Calculated properties

PdGeS [Pca2_1, #29]
functional: r²SCAN
energy above the convex hull: 0.0 meV per atom
cohesive energy of the solid: 4.14 eV per atom
theoretical density: 6.77 g/cm3

CuScSe2 [Pnma, #62]
functional: r²SCAN
energy above the convex hull: 10 meV per atom
cohesive energy of the solid: 4.53 eV per atom
theoretical density: 5.32 g/cm3
lab value: CuScSe2 (trigonal, P-3): density = 5.39 g/cm³ (X-ray)